DFT results

1. SrPdIn$_{4}$ [#63], dilute Sc solute: r2SCAN meta-GGA (remark: it replaces Sr) dissolution enthalpy under solute-saturated conditions 0.72 eV, ΔV -15.5 Å³ per solute atom
2. Rb$_{2}$AgAlCl$_{6}$ [#225]: SevenNet-l3i5 (machine-learned potential) mean atomic volume 26.8 A^3/atom
3. C12HNF10 [C2]: r2SCAN+rVV10 G-modulus 6.7 GPa, modulus of elasticity 17.8 GPa, Poisson's ratio 0.33, density 2.23 g/cm³, inverse volume compressibility 17.1 GPa, elastic anisotropy (universal index) 4.8
4. U$_{3}$Si$_{2}$C$_{2}$ [#139]: optB88-vdW computed energy gap 0.00 eV
5. NbRh$_{2}$Zn [#139]: r2SCAN meta-GGA (remark: metallic, and in good metals electrons carry most of the heat) electronic part of the thermal conductivity at 300 K derived from the electrical resistivity via the W–F law 51 W/mK, ratio of bulk modulus to shear modulus 2.71, compressional wave velocity 5.70 km/s, speed of sound (transverse waves) 2.84 km/s, Debye sound velocity v$_{D}$ 3.18 km/s, T$_{D}$ 388 K, κ$_{L}$,min 1.1 W/mK
6. Mn$_{3}$GaB [#221]: r2SCAN meta-GGA formation energy -0.14 eV per atom
7. Ti$_{2}$V$_{2}$C$_{3}$N [#166]: DFT (PBEsol) formation energy -1.00 eV per atom
8. calcium nitride [#155]: r2SCAN meta-GGA r2SCAN electronic dielectric constant 6.25
9. rhombohedral bismuth ferrite [#161], (0001) in-plane biaxial strain of -2%: HSE06 hybrid DFT lowest optical-branch frequency at the BZ center (negative for an imaginary mode) 84.31 cm^-1
10. ZrAgAl(10$\bar{1}$1) [#187], top layer Ag, then Zr and, on the other side, top layer Al, then Zr: r2SCAN meta-GGA average surface energy 1.54 J/m2, average of the principal surface stresses (mean of both faces, tension positive) 0.8 N/m
11. La$_{2}$Zn$_{2}$O$_{5}$ [#62], zinc self-interstitial: r2SCAN with HSE06 band edges (remark: further charges may be stable) (+2/0) CTL above the VBM 2.29 eV, (+2/0) CTL below the CBM 1.11 eV
12. Cu2IrO6 [Pnnm]: r2SCAN meta-GGA plasma frequency 1.83 eV, Fermi-surface rms average of v$_{F}$ 1.58 ×10⁵ m/s, product of electrical resistivity ρ and carrier mean free path λ 25.9 ×10⁻¹⁶ Ω m², lowest free-carrier plasma energy 1.29 eV, ω$_{p}$,max 2.39 eV, electrical resistivity times electron mean free path (ρ·λ) for transport along the best axis 15.5 ×10⁻¹⁶ Ω m²
13. Na3TmSi2O7 [P63]: r2SCAN meta-GGA average net Bader charge per Na atom 0.88 e, average net Bader charge per Tm atom 2.25 e, average net Bader charge per Si atom 3.31 e, average net Bader charge per O atom -1.65 e
14. Bi2O2(SO4) [C2/c], Sn on Bi's site, in the growth that favours it most: r2SCAN with HSE06 band edges formation energy E$_{f}$ of the defect with charge 0 for a Fermi level at the top of the valence band 1.92 eV, formation energy E$_{f}$ of the defect with charge -1 for a Fermi level at the top of the valence band 3.77 eV
15. GdHSe [#187]: r2SCAN meta-GGA Curie–Weiss temperature -28 K
16. TiNBr on TeO2: HSE06 with r2SCAN's spin-orbit shift computed band gap E$_{g}$ of the bottom layer 3.67 eV, computed band gap E$_{g}$ of the top layer 1.60 eV
17. bismuth disulfide [#12], evaluated at temperature T = 300 K: r2SCAN+rVV10 median velocity of phonons carrying heat along the worst-conducting direction 0.92 km/s, τ$_{median}$ of heat carriers along the axis of smallest κ 18 ps
18. Ag7Sn [Fm-3m]: SevenNet-0 (machine-learned potential) mean atomic volume 18.8 A^3/atom
19. Hf3SnO8 [P2]: r2SCAN meta-GGA G-modulus 82 GPa, modulus of elasticity 216 GPa
20. SrLaSn$_{6}$ [#166]: r2SCAN meta-GGA imaginary part of the dielectric constant due to interband transitions at 3 eV 12, imaginary part of the dielectric constant due to interband transitions at 5 eV 5.7
21. antiperovskite Ca$_{3}$SnO [#221], +1.5% (111) biaxial strain, out-of-plane dimension fixed: r2SCAN meta-GGA computed energy gap 0.18 eV
22. KCeCr$_{2}$O$_{8}$ [#164]: r2SCAN+U Cr 3d orbital occupancy per atom 3.9, occupied Cr 3d band center relative to the valence band maximum -6.16 eV, O 2p orbital occupancy per atom 4.7, occupied O 2p band center relative to the valence band maximum -4.56 eV
23. TiTa$_{2}$Rh$_{5}$ [#55]: r2SCAN meta-GGA plasma frequency 2.42 eV, Fermi-surface rms average of v$_{F}$ 2.11 ×10⁵ m/s, product of electrical resistivity ρ and carrier mean free path λ 19.4 ×10⁻¹⁶ Ω m², lowest free-carrier plasma energy 2.13 eV, ω$_{p}$,max 2.67 eV, electrical resistivity times electron mean free path (ρ·λ) for transport along the best axis 16.2 ×10⁻¹⁶ Ω m²
24. GeSi$_{2}$ [#74], -0.5% strain applied along the [010] axis: DFT (PBEsol) lowest optical-branch frequency at the BZ center (negative for an imaginary mode) 96.96 cm^-1, direction-averaged lattice contribution to the thermal conductivity at 300 K 46.80 W/mK, average κ$_{L}$ at 300 K (isotopically pure) 51.78 W/mK
25. C$_{3}$H$_{5}$AuClN [#11], 4 GPa: rVV10 (remark: doubtful: the cell isn't fully relaxed) mean atomic volume 10.2 A^3/atom
26. Y$_{2}$MgRh$_{3}$ [#164]: r2SCAN meta-GGA spectral position of the reflectivity minimum 420 nm, dip reflectivity R$_{dip}$ 36 %
27. RaH2SiP4O14 [P-1]: r2SCAN meta-GGA electron effective mass 0.52 m0
28. Sr$_{4}$Ag$_{3}$Ge [#25]: r2SCAN meta-GGA formation energy -0.36 eV per atom
29. YMoAlC [#11]: r2SCAN meta-GGA density 5.66 g/cm³, decomposition energy (negative if stable) 98 meV atom⁻¹, E$_{coh}$ 5.61 eV per atom, density of states at the Fermi level 0.43 per eV per atom
30. Cs$_{2}$CuMnS$_{4}$ [#70]: r2SCAN+rVV10 EFG tensor eigenvalue V$_{zz}$ for Cs 6.70 ×10²¹ V/m², Cs quadrupolar asymmetry parameter η$_{Q}$ 0.81, abs(C$_{Q}$) for Cs 0.555 MHz, highest ν$_{NQR}$(Cs) 0.111 MHz, EFG tensor eigenvalue V$_{zz}$ for Cu -0.48 ×10²¹ V/m², Cu quadrupolar asymmetry parameter η$_{Q}$ 0.24
31. Hf$_{5}$MoN$_{6}$(10$\bar{1}$0) [#189], 4.6 Å thick film: rev-vdW-DF2 E$_{vac}$ − E$_{F}$ 3.80 eV
32. cubic SrO(100)/tetragonal Zn$_{3}$P$_{2}$(001): r2SCAN+rVV10 interfacial work of separation 0.807 J/m2, shortest interatomic distance across the interface 2.02 angstrom, interface dipole barrier -1.84 eV